Computed values

We ran r2SCAN on ordered Hf0.5Ti2.5Sn2 (space group P4/m) and found that its unit-cell volume is 197.7 Å³, its number of atoms in the cell is 10 and its volume per atom is 19.77 Å³.
When the Sc-In-Sn compound ScInSn2 (space group P4/mmm) is calculated with r2SCAN, the unit-cell volume (4 atoms) is 95.12 Å³ and the volume per atom is 23.78 Å³.
We ran PBEsol on Ag10InSn (space group C2/m) and found that its volume of the conventional unit cell (24 atoms) is 420.1 Å³ and its volume per atom is 17.50 Å³.
We ran BLYP on potassium antimonide (KSb) (space group P2_1/c) and found that its unit cell volume is 677.4 Å³ and its number of formula units Z is 8.
When ruthenium osmium silicide (RuOsSi4) (space group Cmce) is calculated with r2SCAN, the conventional cell volume (48 atoms) is 673.9 Å³.
We ran PBEsol on Al3CoIrNiZr3 (space group P-62c) and found that its unit cell volume (18 atoms) is 288.2 Å³ and its volume per atom is 16.01 Å³.
We ran r²SCANh on chromium niobium oxide (CrNb9O7) (space group P4/mmm) and found that its cell volume is 219.3 Å³ and its number of atoms in the cell is 17.
When the Pd-In-Pb compound Pd12InPb3 (space group Im-3m) is calculated with PBE, the volume of the unit cell (32 atoms) is 555.4 Å³ and the volume per atom is 17.36 Å³.
We ran LDA on As2BeGe2P2Zn (space group C2) and found that its cell volume V is 308.0 Å³ and its number of formula units Z is 2.
We ran HSE06 on VIrRh (space group P63/mmc) and found that its volume of the conventional unit cell (Z = 2) is 80.72 Å³.
We ran r²SCAN+rVV10 on strontium cobalt nitride (SrCo2N2) (space group I4/mcm) and found that its unit cell volume is 294.7 Å³ and its number of formula units Z is 4.
When AgCNS (space group C2/m) is calculated with r²SCAN+D4, the volume of the unit cell is 313.1 Å³ and the number of atoms in the cell is 16.
When Ge3O8Si (space group C2) is calculated with PET-MAD-S 1.6 (machine-learned potential), the unit cell volume is 349.6 Å³ and the number of formula units Z is 2.
We ran r²SCAN+rVV10 on K2InBi2 (space group C2/m) and found that its unit cell volume is 726.0 Å³, its number of atoms in the cell is 20 and its volume per atom is 36.30 Å³.
When Li2PtSb (space group F-43m) is calculated with r2SCAN, the unit cell volume (16 atoms) is 251.2 Å³.
When the Ca-La-Zn-In compound CaLaZnIn (space group Imm2) is calculated with PET-OMat-S (machine-learned potential), the unit cell volume is 227.0 Å³ and the number of atoms in the cell is 8.